tetragonal Ca2 Ge4 Pt1 Rh3 [P-4m2, No. 115] by r2SCAN meta-GGA -> distance to the convex hull 80 meV atom⁻¹, cohesive energy per atom 4.95 eV per atom, DOS at the Fermi level 0.57 per eV per atom, bare electronic specific heat coefficient γ 13.5 mJ/(mol K²), D_calc 8.09 g/cc, SOC-corrected formation energy -0.775 eV per atom
tetragonal Be2 In1 Zr2 [P4/mbm, No. 127] by a learned potential, harmonic, at constant volume, without any electrons' part, on a structure that the potential relaxed and DFT didn't -> MLIP harmonic CV(298 K) 105.5 J/(mol K)
orthorhombic Ni1 Sr4 Zn3 [Pmm2, No. 25] by r2SCAN meta-GGA -> distance to the convex hull 32 meV atom⁻¹, cohesive energy per atom 2.17 eV per atom, DOS at the Fermi level 0.66 per eV per atom, bare electronic specific heat coefficient γ 12.40 mJ/(mol K²), D_calc 4.20 g/cc
Sc2CF2 [R-3m] by r2SCAN+rVV10 -> constant-volume heat capacity at 50 K 7.0 J/(mol K), constant-volume heat capacity at 100 K 36.0 J/(mol K), constant-volume heat capacity at 200 K 80.5 J/(mol K), constant-volume heat capacity at 298 K 100.0 J/(mol K), constant-volume heat capacity at 600 K 117.5 J/(mol K), constant-volume heat capacity at 1000 K 122.0 J/(mol K)
triclinic O8 P2 Sr1 Zr1 [P-1, No. 2] by r2SCAN meta-GGA -> vibrational entropy S_vib at T = 50 K 16 J/(mol K), vibrational entropy S_vib at T = 100 K 56 J/(mol K), vibrational entropy S_vib at T = 200 K 140 J/(mol K), vibrational entropy S_vib at T = 298 K 212 J/(mol K), vibrational entropy S_vib at T = 600 K 374 J/(mol K), vibrational entropy S_vib at T = 1000 K 514 J/(mol K)
monoclinic Br6 Cu2 Fe1 [C2/c, No. 15] by r2SCAN+U+rVV10 -> distance to the convex hull 92 meV atom⁻¹, DOS at the Fermi level 0.30 per eV per atom, bare electronic specific heat coefficient γ 6.39 mJ/(mol K²), D_calc 4.39 g/cc
cubic Cu3 O12 Ru4 Sr1 [Im-3, No. 204] by r2SCAN meta-GGA -> vibrational entropy S_vib at T = 50 K 12 J/(mol K), vibrational entropy S_vib at T = 100 K 70 J/(mol K), vibrational entropy S_vib at T = 200 K 222 J/(mol K), vibrational entropy S_vib at T = 298 K 362 J/(mol K), vibrational entropy S_vib at T = 600 K 664 J/(mol K), vibrational entropy S_vib at T = 1000 K 908 J/(mol K)
monoclinic Au3 In1 Mg1 [P2_1/m, No. 11] by r2SCAN meta-GGA -> distance to the convex hull 63 meV atom⁻¹, cohesive energy per atom 3.21 eV per atom, DOS at the Fermi level 0.30 per eV per atom, bare electronic specific heat coefficient γ 3.60 mJ/(mol K²), D_calc 11.95 g/cc, SOC-corrected formation energy -0.343 eV per atom
RhPt2B [Cm] by r2SCAN meta-GGA -> distance to the convex hull 87 meV atom⁻¹, cohesive energy per atom 5.94 eV per atom, DOS at the Fermi level 0.61 per eV per atom, bare electronic specific heat coefficient γ 5.76 mJ/(mol K²), D_calc 16.03 g/cc, SOC-corrected formation energy -0.177 eV per atom
orthorhombic Ca1 Ce3 P4 [Cmmm, No. 65] by r2SCAN meta-GGA -> distance to the convex hull 5 meV atom⁻¹, cohesive energy per atom 5.09 eV per atom, DOS at the Fermi level 1.50 per eV per atom, bare electronic specific heat coefficient γ 28.24 mJ/(mol K²), D_calc 4.76 g/cc
monoclinic Hf3 N2 O3 [Cm, No. 8] by r2SCAN meta-GGA -> constant-volume heat capacity at 50 K 25.6 J/(mol K), constant-volume heat capacity at 100 K 65.6 J/(mol K), constant-volume heat capacity at 200 K 119.2 J/(mol K), constant-volume heat capacity at 298 K 150.4 J/(mol K), constant-volume heat capacity at 600 K 184.0 J/(mol K), constant-volume heat capacity at 1000 K 193.6 J/(mol K)
tetragonal S3 Sc4 Si1 [I4/mmm, No. 139] by r2SCAN meta-GGA -> distance to the convex hull 0.0 meV atom⁻¹, cohesive energy per atom 5.52 eV per atom, DOS at the Fermi level 0.37 per eV per atom, bare electronic specific heat coefficient γ 6.96 mJ/(mol K²), D_calc 3.43 g/cc